M06 predicts that the magnesium cadmium oxide Mg5CdO6 (space group P2/m, monoclinic) has a calculated energy gap of 5.39 eV.